Computed values

Compound  Method  Result
alluaudite-type NaCdIn2(PO4)3  r2SCAN meta-GGA  energy above the convex hull 0.0 meV/atom; cohesive energy Ec 4.95 eV atom⁻¹; ρ 4.43 g/cm³
rhombohedral KTbS2(10-14) with a rutile-type RuO2(100) overlayer  r2SCAN+rVV10  minimum atom–atom distance between film and substrate 2.16 angstrom; interface dipole potential 1.35 eV